DFT results

formula & space group & functional & result \\
\hline
Fe2ZrP2 & P-3m1 & r²SCAN & Fe–P nearest-neighbor distance 2.23 angstrom; Zr–P nearest-neighbor distance 2.71 angstrom \\
In3La2Sr2 & R-3m & r²SCAN & La–In nearest-neighbor distance 3.36 angstrom; Sr–In nearest-neighbor distance 3.49 angstrom \\